DFT results

compound	symmetry	system	functional	film n at 248 nm	film extinction coefficient at 248 nm
Pt5Mn	P4/mmm, No. 123	gap: HSE06, wavelength: 248, period: 100, width: 30, height: 150	r²SCAN, with independent particles	1.16	2.29